First-principles data

Calculations on AgV3 (Pm-3m) with r2SCAN yield a unit cell volume of 57.23 Å³, a number of atoms in the cell of 4 and a volume per atom of 14.31 Å³.